Crystal; Space group; Case; experiment; Theory; Remark; Result
B24CMg2; P-4n2, no. 118; (001) surface, top layer a half layer of B, then 10 B and, on the other side, top layer a half layer of B, then Mg; -; DFT (r2SCAN); -; "mean surface energy 3.19 J/m²; filled surface states above valence top 0.98 eV; empty surface states below conduction bottom 1.51 eV; mean tensile surface stress averaged over directions 1.6 N/m"
Ca8Co; Fm-3m, no. 225; -; -; HISS; -; lowest optical phonon at the zone centre (negative if imaginary) 63.25 cm⁻¹
monoclinic Ni3Sn4(001) deposited on cubic CsH(100); -; -; -; r2SCAN+rVV10 with HSE06 band edges; this method failed a lab check: a barrier's change between two metals on one substrate; "electron barrier 0.92 eV; hole barrier 2.30 eV"
Rh5Zr3; Cmcm, no. 63; (110) surface; -; DFT (r2SCAN); -; work function 3.65 eV
Mn3Pd7; C2/m, no. 12; (10-1) surface; -; DFT (r2SCAN); -; work function 4.42 eV
Sc5Tl6; Immm, no. 71; -; -; DFT (r2SCAN); -; formation energy -0.28 eV/atom
O3Sr; P-421m, no. 113; -; -; DFT (PBEsol); -; lowest optical phonon at the zone centre (negative if imaginary) 84.99 cm⁻¹
C4TiW2Zr; P2/m, no. 10; -; -; DFT (PBEsol); -; bulk modulus 318 GPa
melilite-type Ba2Ge2OS6Zn; -; -; -; DFT (r2SCAN); -; "field gradient Vzz (Ba) 2.42 ×10²¹ V/m²; field gradient's asymmetry (Ba) 0.99; quadrupole coupling size (Ba) 13.8 MHz; highest NQR line (Ba) 7.96 MHz; field gradient Vzz (Zn) 0.28 ×10²¹ V/m²; field gradient's asymmetry (Zn) 0.00"
Ge2W; Pnma, no. 62; dilute Sb solute; -; DFT (r2SCAN); "it replaces Ge; with a chemical potential of 0.0 eV for the replaced atom"; heat of solution from its element 0.79 eV
Ag2ErGdS4; Cmm2, no. 35; -; -; hybrid DFT (HSE06); 4f levels left out; computed band gap 2.23 eV
C11H12N4S2; P-1, no. 2; -; -; r2SCAN+rVV10 shifted to the HSE06 gap; -; "refractive index at 589 nm (at 46° from c) 1.61; refractive index at 589 nm (at 36° from a) 2.01; refractive index at 589 nm (at 43° from b) 2.56"
Br12Cu5Li; C2/m, no. 12; -; -; r2SCAN+rVV10; -; "electron mass (along b) 2.6 m_e; electron mass (along c) 6.0 m_e"
a-Al–Zr–Hf–O–N (32.1 at.% Al, 6.1 at.% Zr, 5.2 at.% Hf, 28.3 at.% O and 28.3 at.% N); -; -; -; r2SCAN with HSE06's shift; a learned potential made the glass; "computed Tauc gap 3.920 eV; refractive index at 633 nm 2.079"
Ca2O3Sr; P-3m1, no. 164; point defect V_Sr; -; hybrid DFT (HSE06); -; "transition level above valence band (-1/-2) 0.74 eV; transition level below conduction band (-1/-2) 4.26 eV"
Ba3GaSn3; C2/m; -; -; DFT (r2SCAN); -; computed band gap with spin-orbit coupling 0.00 eV
AlLa2O6Sc; P21/c, no. 14; point defect N_O, 4e Wyckoff site, (x, y, z) = (0.33, 0.23, 0.04); -; r2SCAN with HSE06 band edges; further charges may be stable; "unpaired electrons (charge +3) 0.00; unpaired electrons (charge +2) 1; unpaired electrons (charge 0) 1; unpaired electrons (charge -1) 0.00"
YTaGe; P4/nmm; on the lattice of YZrGe; -; vdW-DF3-opt2; -; density of states within about 0.2 eV of the Fermi level 0.981 states/eV per atom
AlCaH6Li; P-31c, no. 163; -; -; DFT (r2SCAN); -; "electron density of states mass 0.62 m_e; effective density of conduction states at 300 K 1.2e+19 per cm³; distance to the next conduction band 1.06 eV; hole mass 0.94 m_e; hole density of states mass 1.5 m_e; effective density of valence states at 300 K 4.4e+19 per cm³"
Al2CaSe4; I422, no. 97; -; -; r2SCAN+rVV10; -; "energy above hull 29 meV/atom; cohesive energy 4.30 eV/atom; density 3.91 g/cm³"
Fe2GeO5; P-1, no. 2; (101) surface; -; r2SCAN+U; -; surface energy 1.09 J/m2
FeNPTh; P4/nmm, no. 129; -; -; DFT (r2SCAN); -; formation energy -1.32 eV/atom
Co2GaSc3; P4/mmm, no. 123; -3.6% uniaxial strain parallel to [001]; -; DFT (r2SCAN); -; "density of states within about 0.2 eV of the Fermi level 0.420 states/eV per atom; spin polarisation near the Fermi level 41.56 %; largest spin moment on one atom 1.313 μB; uniaxial stress, positive in tension -3.058 GPa"
Ca4S5Sr; C2/m, no. 12; -; -; DFT (r2SCAN); -; isochoric specific heat at 298 K 0.566 J/(g K)
F8LiZn3; Cm, no. 8; -; -; hybrid DFT (HSE06); -; computed gap of one spin 7.30 eV
PbSe; I4/mmm, no. 139; at p = 2 GPa; PbSe (rocksalt, Fm-3m) at ambient pressure: band gap 0.26 eV (direct); rVV10; -; computed band gap 0.29 eV
CoPtAl2; P21; -; -; DFT (PBEsol); -; "energy of mixing from PtAl and CoAl in the P213 structure 25.14 meV/atom; Poisson's ratio (Hill average) 0.316; longitudinal speed of sound in a polycrystal 5.387 km/s; transverse speed of sound in a polycrystal 2.796 km/s; elastic Debye temperature 394.0 K"
BaRe2O8·H2O; P-1, no. 2; -; -; r2SCAN shifted to the HSE06 gap; -; "refractive index at long wavelengths 1.86; electronic permittivity 3.44; refractive index at 589 nm 1.89; birefringence at long wavelengths 0.009; birefringence at 589 nm 0.010; Abbe number 32"
Sc2CuAgSe4; Cm; at 3 GPa; -; HISS; -; computed band gap 2.06 eV
BaO; P63/mmc, no. 194; -; -; DFT (r2SCAN); -; "electrons per atom (filled shells, Ba 5p) 5.9; band centre from the valence band top (filled shells, Ba 5p) -10.94 eV; electrons per atom (filled shells, O 2p) 5.5; band centre from the valence band top (filled shells, O 2p) -0.80 eV"
BaSr5S6; C2/m; at 300 K; -; r2SCAN+rVV10; -; "lattice thermal conductivity 6.7 W/(m K); isotopically pure lattice thermal conductivity 6.7 W/(m K); lattice thermal conductivity in 100 nm grains 3.6 W/(m K); lattice thermal diffusivity 4.8 mm²/s; isochoric heat capacity 1.40 MJ/(m³ K); heat capacity weighted anharmonic linewidth percent of frequency 1.2"
WRu5Si4; P4/mmm; -; -; DFT (r2SCAN); metallic, and in good metals electrons carry most of the heat; "bulk over shear modulus 2.33; longitudinal sound speed 6.66 km/s; transverse sound speed 3.48 km/s; mean sound speed 3.89 km/s; Debye temperature 496 K; minimum lattice thermal conductivity 1.4 W/(m K)"